r2SCAN predicts that non-crystalline (Ge₀.₅₉Ti₀.₄₁)O₂ (remark: a learned potential made the glass) has a static dielectric constant ε0 of 10.463. r2SCAN gives amorphous Ta91Hf9 oxide (remark: a learned potential made the glass) a static dielectric constant ε0 of 20.026. r2SCAN predicts that non-crystalline silicon-arsenic-selenium (23 at.% Si, 27 at.% As and 50 at.% Se) (remark: a learned potential made the glass) has a static dielectric constant ε0 of 7.445. r2SCAN gives amorphous Zr60Hf25Al15 oxide (remark: a learned potential made the glass) a static dielectric constant ε0 of 19.233. r2SCAN gives non-crystalline (Hf₀.₆₃Si₀.₃₇)O₂ (remark: a learned potential made the glass) a static dielectric constant ε0 of 11.704. r2SCAN predicts that non-crystalline germanium-silicon-selenium (40 at.% Ge, 28 at.% Si and 32 at.% Se) (remark: a learned potential made the glass) has a static dielectric constant ε0 of 15.220. r2SCAN predicts that non-crystalline ITO (In:Sn = 67:33) (remark: a learned potential made the glass) has a static dielectric constant ε0 of 16.3. r2SCAN predicts that non-crystalline Al₁₆.₆Hf₈.₇Si₆.₁Zr₄.₇O₆₃.₉ (remark: a learned potential made the glass) has a static dielectric constant ε0 of 11.059. r2SCAN predicts that non-crystalline IZO (Zn:In = 69:31) (remark: a learned potential made the glass) has a static dielectric constant ε0 of 12.886. r2SCAN gives non-crystalline ITO (Sn:In = 65:35) (remark: a learned potential made the glass) a static dielectric constant ε0 of 15.725. r2SCAN predicts that non-crystalline Si₁₆.₁B₁₄.₄Al₁₀.₇O₃₆.₄N₂₂.₃ (remark: a learned potential made the glass) has a static dielectric constant ε0 of 6.281. r2SCAN predicts that amorphous Ge50Se36S14 (remark: a learned potential made the glass) has a static dielectric constant ε0 of 20.0.